First-principles data

Mn3Si2Te6 (P-31c)
functional: r2SCAN+rVV10
sizes of spin moments (with spin-orbit coupling, Mn): 4.39 μB
net spin moment (with spin-orbit coupling): 5.00 μB per formula unit